Simulation summary

| Formula | Symmetry | Case | Theory | DOS within ~0.4 eV of E_F [states/eV per atom] |
|---|---|---|---|---|
| orthorhombic In₃Ga₃As₂Bi₄ | Pmm2 | in the In₃Ga₃As₂Sb₄ lattice | LDA | 0.119 |